Calculated properties

Within r2SCAN+rVV10, Sc11Te16 (space group C2/m) is found to have a net magnetic moment of 0.00 μB/formula unit. chalcopyrite MnGeP2 was studied in LAK (remark: in its own antiferromagnetic order), where its net magnetic moment equals 0.00 μB/formula unit. Within DFT-r2SCAN, Os2Ta4C (space group Fd-3m) is found to have a net magnetic moment of 0.00 μB/formula unit. Within r2SCAN+rVV10, Rb2BrCl5 (space group P2_1/m) is found to have a net magnetic moment of 0.00 μB/formula unit.